HoAu2 intermetallic (I4/mmm) / LAK / volume of the conventional unit cell (6 atoms) 131.0 Å³ / volume per atom 21.84 Å³
Zn2YSi2 (P4/mmm) / PET-MAD-S 1.6 (machine-learned potential) / volume of the conventional unit cell (5 atoms) 86.05 Å³
SnGeSe2 (Pmc21) / rev-vdW-DF2 / volume of the conventional unit cell (8 atoms) 203.3 Å³ / volume per atom 25.41 Å³
Sc6Mn3AlGa2C3 (C2/m) / r²SCAN / volume of the conventional unit cell (Z = 2) 455.0 Å³ / volume per atom 15.17 Å³
SiGe5N8 (Pm) / GGA-PBE / volume of the conventional unit cell 172.6 Å³ / number of formula units Z 1 / volume per atom 12.33 Å³
PbGeSSe (Pmn21) / DFT-LDA / volume of the conventional unit cell 184.9 Å³ / number of atoms in the cell 8
MgSn2 intermetallic (C2/c) / r²SCAN / volume of the conventional unit cell 298.3 Å³ / number of atoms in the cell 12
copper titanium arsenide (CuTi2As3) (P-4m2) / HSE / volume of the conventional unit cell 95.66 Å³ / number of atoms in the cell 6
Ca2Ru2GaSi (P4mm) / GGA-PBEsol / volume of the conventional unit cell (6 atoms) 121.0 Å³
CrB-type NbB / PET-OMat-S (machine-learned potential) / volume of the conventional unit cell (8 atoms) 92.60 Å³
Zr4NiGa intermetallic (I422) / MACE-MPA-0 (machine-learned potential) / volume of the conventional unit cell 234.7 Å³ / number of formula units Z 2
Ca5Pd2Au intermetallic (I4/mcm) / r²SCAN / volume of the conventional unit cell 851.8 Å³ / number of formula units Z 4 / volume per atom 26.62 Å³